When Ca3GeSe4 (space group Pmm2) is calculated with r2SCAN+rVV10, the average Bader charge of Ca is 1.49 e, the average Bader charge of Ge is 0.73 e and the average Bader charge of Se is -1.30 e.
We ran PBEsol+DMFT at 600 K with a fixed double counting, paramagnetic on Ti3MnO (space group Pm-3m) and found that its DMFT gap in the paramagnetic phase is 0.0 eV, its equal-time local moment from DMFT is 3.26 μ_B and its DMFT persistent local moment is 2.87 μ_B.
When Cu2MnSnSe2S2 (space group C2) is calculated with r2SCAN shifted to the HSE06 gap, the theoretical E_onset − Eg is 0.03 eV, the direct absorption onset at α = 10 μm⁻¹ is 2.05 eV, the coefficient of direct absorption for 589 nm light is 13 per μm and the ideal solar cell efficiency η (thickness L = 0.5 μm, direct absorption) is 31.9 %.
When Mg3Ag4 (space group I4/mmm) is calculated with DFT (r2SCAN), the real part of the dielectric function at 633 nm is -14 and the imaginary permittivity ε″ at 633 nm is 13.
When LaCl2I (space group P21/m) is calculated with DFT (r2SCAN), the cell volume per atom is 30.4 Å^3/atom.
We ran DFT (r2SCAN) on CuMnCr4Se8 (space group F-43m) (at 600 K) (remark: metallic, and in good metals electrons carry most of the heat; the lattice part leaves out scattering by electrons, so may be too high) and found that its κph is 4.4 W/m-K, its κ_lat without phonon-isotope scattering is 4.5 W/m-K, its lattice thermal conductivity at a grain size of 100 nm is 2.7 W/m-K, its phonon thermal diffusivity Dph is 2.3 mm²/s, its isochoric heat capacity Cv is 1.96 MJ/(m³ K) and its heat-capacity-weighted relative anharmonic linewidth (% of phonon frequency) is 1.8.
We ran DFT (r2SCAN) on LaIrPtGe2 (space group P4/nmm) and found that its density of states at the Fermi level with spin-orbit coupling is 0.34 per eV per atom.
When a Ca-on-Al substitution in amorphous Al40O60 (at.%) is calculated with hybrid DFT (HSE06) (remark: this method missed its lab check; a learned potential made the glass; only 2 of 6 sites gave a value), the σ of the vertical level E − EV over sites, q = 0 → -1 is 0.60 eV.
We ran r2SCAN+rVV10 shifted to the HSE06 gap on C2H10Ce2F10N2 (space group C2/c) and found that its direct absorption onset at α = 1 μm⁻¹ is 4.26 eV, its theoretical E_onset − Eg is 0.02 eV, its direct absorption onset at α = 10 μm⁻¹ is 4.34 eV, its coefficient of direct absorption for 589 nm light is 0.00 per μm and its ideal solar cell efficiency η (thickness L = 0.5 μm, direct absorption) is 0.0 %.
When MnGe2F6 (space group P2_1/c) is calculated with r2SCAN+U, the cell volume per atom is 16.6 Å^3/atom.
When a CaZrxTi1−xO3 (x = 0.75)/YScO3 heterostructure, coherently strained to (001)-oriented CaZr0.75Ti0.25O3 is calculated with a dielectric-dependent hybrid + SOC (remark: this method failed a lab check: barrier for electrons), the conduction band offset Ec(YScO3) − Ec(CaZr0.75Ti0.25O3) is 2.012 eV.
When MnAl4As2P2Se (space group Imm2) is calculated with hybrid DFT (HSE06), the cell volume per atom is 22.4 Å^3/atom.
When Na4MgGe2Se6 (space group C2) is calculated with DFT (r2SCAN), the averaged LO-phonon energy ELO is 27 meV.
We ran r2SCAN+rVV10 with HSE06 band edges on a C49 ZrSi2(010) contact to hexagonal ZnO(10-10) (remark: this method failed a lab check: a barrier's change between two metals on one substrate) and found that its ΦBn is -0.165 eV and its ΦBp is 2.69 eV.
When a P-on-Se substitution in Au2(SeO3)2(SeO4) (space group Cmc2_1) is calculated with r2SCAN+rVV10, against HSE06's band edges, the donor ionisation energy (EC − ED) is 2.21 eV, the acceptor level above the VBM is 1.93 eV, the energy separation between the deepest defect level and the nearest band edge is 0.73 eV, the defect-related photoluminescence (PL) peak energy is 1.40 eV and the classical capture barrier height in the configuration coordinate diagram is 0.91 eV.
When Ca6Zn2In (space group Immm) is calculated with DFT (r2SCAN), the formation energy is -0.27 eV atom⁻¹.